Cs3Ca2PbF9 (P-3m1) by r2SCAN shifted to the HSE06 gap with spin–orbit coupling → refractive index at long wavelengths 1.57, electronic permittivity 2.48, refractive index at 589 nm 1.59, birefringence at long wavelengths 0.000, birefringence at 589 nm 0.000, Abbe number 52
C12H36I4O6S6Zn (R-3) by r2SCAN+rVV10 shifted to the HSE06 gap → refractive index at long wavelengths 2.00, electronic permittivity 4.01, refractive index at 589 nm 2.56, birefringence at long wavelengths 0.700, birefringence at 589 nm 1.890, onset of direct absorption at 1 per μm 2.49 eV